DFT results

The (112̄0) surface plane of Cd₂Mg₂KAs₃ [No. 166] (t_film = 8.8 Å) was studied in DFT-LDA, where its calculated smallest valence-to-conduction band gap at the same k-point equals 0.879 eV.

RbMgAuSe2 [P2/c] was studied in HSE, where its calculated smallest valence-to-conduction band gap at the same k-point equals 3.035 eV.

SnMgBr₆ [No. 148] (ε_biax = +3% in the (0001) plane) was studied in DFT-LDA, where its calculated smallest valence-to-conduction band gap at the same k-point equals 1.069 eV.

Within HSE, Cd3ZnSTe3 [R3m] is found to have a calculated smallest valence-to-conduction band gap at the same k-point of 1.147 eV.

Within GW (G₀W₀@HSE06), Ge4Zn2O4Br3Cl [P1] (at 2 GPa) is found to have a calculated smallest valence-to-conduction band gap at the same k-point of 3.735 eV.

Within HSE, MgHg2S2Se [C2] is found to have a calculated smallest valence-to-conduction band gap at the same k-point of 2.011 eV.

ZrSr₂O₂Se₂ [No. 139] was studied in CAM-B3LYP, where its calculated smallest valence-to-conduction band gap at the same k-point equals 5.608 eV and its median energy of optical excitations equals 10.26 eV.

Within HSE06+D3(BJ), C₂₂H₁₂N₂O₂S [No. 2] (P = 0.5 GPa) is found to have a calculated smallest valence-to-conduction band gap at the same k-point of 1.477 eV.

BiSbIn2O6 [Pmn21] (+2% uniaxial strain along [001], other dimensions held) was studied in DD-RSH-CAM+SOC, where its calculated smallest valence-to-conduction band gap at the same k-point equals 3.492 eV.

Within HSE, VGaO₄ [No. 63] (constrained to the AlVO₄ lattice) is found to have a calculated smallest valence-to-conduction band gap at the same k-point of 4.845 eV.

B8 BaO ((112̄0)-plane biaxial strain: -2.4%, cell clamped out of plane) was studied in r²SCAN, where its calculated smallest valence-to-conduction band gap at the same k-point equals 2.874 eV. Experiment gives unstrained BaO (NaCl type, Fm-3m) a smallest direct gap of 3.98 eV (single crystal, 2 K, direct gap at X point).

Within vdW-DF-cx, Bi₂Ca₂O₇ [No. 12] is found to have a calculated smallest valence-to-conduction band gap at the same k-point of 1.085 eV.

Within GW (G₀W₀@HSE06), Hg₂Mg₂Se₃Te [No. 156] (ε_biax = +1% in the (0001) plane) is found to have a calculated smallest valence-to-conduction band gap at the same k-point of 1.033 eV.

Ga₂Na₂S₂TeSe [No. 6] was studied in PBEsol0, where its calculated smallest valence-to-conduction band gap at the same k-point equals 2.730 eV.

TiBaN₂ [No. 129] was studied in DD-r²SCANH, where its calculated smallest valence-to-conduction band gap at the same k-point equals 1.917 eV.

Within HSE06+D3, C₄H₁₂Cl₂PtS₂ [No. 14] (P = 1 GPa) is found to have a calculated smallest valence-to-conduction band gap at the same k-point of 4.099 eV.